First-principles data

Crystal	Symmetry	Method	Result
Sr2CaB2O6	C2/m	PBEsol	unit cell volume 271.5 Å³; number of formula units Z 2
La2RhAu	Amm2	BEEF-vdW	cell volume 213.3 Å³; number of atoms in the cell 8
Ca2MgSbO6	P21/c	r2SCAN	unit cell volume (Z = 2) 239.2 Å³
TaMn4As4F	I-4	r2SCAN+rVV10	unit cell volume (20 atoms) 434.6 Å³